| Compound | Space group | Functional | Result |
|---|---|---|---|
| Ti2GeC | R3m, #160 | MACE-MPA-0 (machine-learned potential) | unit cell volume (hexagonal axes) 161.2 Å³; number of formula units Z 3; volume per atom 13.43 Å³ |
| Ta2GaSb3 | P-4m2, #115 | r2SCAN | conventional cell volume 122.2 Å³; number of atoms in the cell 6 |
| Hf3TaWSi3N | P-31m, #162 | PBEsol | volume of the unit cell 266.6 Å³; number of formula units Z 2; volume per atom 14.81 Å³ |
| B19 WIr | - | PBEsol | unit cell volume (Z = 2) 58.98 Å³ |
| Cu2InGaSe3S | Cm, #8 | PET-OMat-S (machine-learned potential) | volume of the unit cell 367.4 Å³; number of formula units Z 2 |
| Th2N2Se | I4/mmm, #139 | SevenNet-0+D3(BJ) (machine-learned potential) | unit-cell volume (10 atoms) 203.0 Å³ |
| claudetite (As2O3) | P21/c, #14 | BEEF-vdW | volume of the conventional unit cell (Z = 4) 377.6 Å³; volume per atom 18.88 Å³ |
| Li6Os8Rh7 | P-3m1 | PBEsol | cell volume 284.8 Å³; number of atoms in the cell 21; volume per atom 13.56 Å³ |
| Ca2AgAs | Fm-3m, #225 | PBEsol+D3 | conventional cell volume 363.5 Å³; number of formula units Z 4; volume per atom 22.72 Å³ |
| TiB | Cmcm, #63 | r²SCAN+rVV10 | unit-cell volume 84.24 Å³; number of formula units Z 4 |
| InGaSb2 | R-3m, #166 | r2SCAN | cell volume V (hexagonal axes, 12 atoms) 310.7 Å³; volume per atom 25.89 Å³ |
| Pb2Zn3S4Se | Imm2 | PBEsol | unit-cell volume 495.9 Å³; number of atoms in the cell 20; volume per atom 24.80 Å³ |
| BeHg4Se5 | I-4, #82 | PBEsol | volume of the unit cell (20 atoms) 516.1 Å³ |
| LiAs3O8 | C2/m, #12 | PBEsol | unit cell volume (24 atoms) 287.4 Å³ |
| ScZrW4 | F-43m | r²SCAN+SOC | unit cell volume (Z = 4) 441.6 Å³ |
| KAgHfF6 | P312, #149 | r2SCAN | conventional cell volume 165.2 Å³; number of formula units Z 1 |